First-principles data

Crystal; Symmetry; System; Theory; Theoretical band gap [eV]
K4ZnAs2; R-3m; -1% biaxial strain in the (0001) plane; HSE06@PBE; 1.42